AgGaO(SO4) (space group C2/c, monoclinic) by r²SCAN => E_f -1.4 eV per atom
AgIn4AlSe8 (space group P-42m, tetragonal) by MS2 => E_f -0.6 eV per atom
K2NaNF6 (space group Fm-3m, cubic) by LDA => E_f -1.8 eV per atom
Au2InGaTe4 (space group I-42m, tetragonal) by r²SCAN+rVV10 => E_f -0.2 eV per atom
C3H9Br2IO (space group C2/c) by r²SCAN => E_f -0.3 eV per atom
MnPt4CuGa2 (space group P4/mmm, tetragonal) by r²SCAN => E_f -0.6 eV per atom
Co3CuAl2 (space group P4mm, tetragonal) by OFR2 => E_f -0.2 eV per atom
Mn2Ni (space group Immm, orthorhombic) by r²SCAN => E_f -0.2 eV per atom
Hf6MnIr5 (space group Immm) by r²SCAN => E_f -0.8 eV per atom
C41H35FeNP2 (space group P1, triclinic) by r²SCAN+rVV10 => E_f 0.0 eV per atom
Mo6SbAs (space group Pm-3) by SevenNet-0 (machine-learned potential) => E_f -0.1 eV per atom
Y4Ir3Ge (space group Amm2, orthorhombic) by r²SCAN => E_f -0.9 eV per atom